Calculated properties

According to r²SCAN+rVV10, Al2LiTe3I [Cm] has a mean atomic volume of 32.3 Å³ per atom.
According to r²SCAN+D3, Tl4Nb2S11 [P-1] has a formation energy per atom of -0.66 eV/atom.
According to HSE, an oxygen self-interstitial in non-crystalline In2O3 (site average) (remark: this method failed its lab check; a learned potential made the glass) has an effective correlation energy U_eff at q = 0 of 1.79 eV and an effective correlation energy U_eff at q = -1 of -1.10 eV.
According to r²SCAN, Rb2KNaH4 (rubidium potassium sodium hydride) [Cmcm] has a density of states effective mass for electrons of 1.7 m_0, a conduction-band effective DOS at 300 K of 5.4e+19 cm^-3, a ΔE to next CB of 0.45 eV, an effective mass of a hole (m*h) of 2.2 m_0, a density of states effective mass of holes of 2.6 m_0 and a hole effective density of states (Nv) at 300 K of 1.1e+20 cm^-3.